Computed values

At the r2SCAN+rVV10 level, radium yttrium copper selenide (RaYCuSe₃) (space group No. 63) shows a volume of the conventional unit cell of 632.4 Å³ and a number of atoms in the cell of 24.
At the PBEsol level, cesium lanthanum oxide (CsLaO₂) (space group No. 194) shows a volume of the conventional unit cell (Z = 2) of 163.9 Å³.
At the SevenNet-0+D3(BJ) (machine-learned potential) level, sodium molybdenum selenide (NaMo₃Se₃) (space group No. 176) shows a volume of the conventional unit cell of 276.1 Å³ and a number of formula units Z of 2.
According to r2SCAN+rVV10, Mn₂TlAsSe (space group No. 107) has a volume of the conventional unit cell (10 atoms) of 234.6 Å³ and a volume per atom of 23.46 Å³.
At the PBEsol level, Sn7SSe3Te3 (space group Cm) shows a volume of the conventional unit cell of 784.5 Å³ and a number of atoms in the cell of 28.
According to LDA, c-BAs has a volume of the conventional unit cell (Z = 4) of 105.9 Å³.
According to RPBE, NaCl-type LaSb has a volume of the conventional unit cell of 289.4 Å³, a number of formula units Z of 4 and a volume per atom of 36.18 Å³.
At the r2SCAN+SOC level, TaWAl₆ intermetallic (space group No. 123) shows a volume of the conventional unit cell of 122.1 Å³ and a number of atoms in the cell of 8.